DFT-r2SCAN run on Hf2ON2 (P21/m) finished: modulus of rigidity = 94.7 GPa, Young's modulus = 242 GPa, ν = 0.28, density = 10.7 g/cm3, bulk modulus = 172 GPa, elastic anisotropy (universal index) = 1.2
DFT-r2SCAN run on MgRhGe (I4/mmm) (remark: metallic, and in good metals electrons carry most of the heat) finished: B/G = 1.98, P-wave velocity V_P = 5.16 km/s, transverse sound velocity = 2.83 km/s, average acoustic velocity = 3.16 km/s, θ_D = 366 K, theoretical minimum κ_L = 0.91 W m⁻¹ K⁻¹
DFT-r2SCAN run on FrLuSe2 (R-3m), +0.8% biaxial strain in the (10-10) plane finished: lowest optical phonon frequency at Γ (imaginary shown as negative) = 41.89 cm^-1, average ε_∞ = 5.266, mean long-wavelength refractive index = 2.295
r2SCAN+rVV10 run on Ba5As3 (0001) surface (P63/mcm), top layer half a plane of Ba, then Ba3As3 finished: E_surf = 0.6 J/m²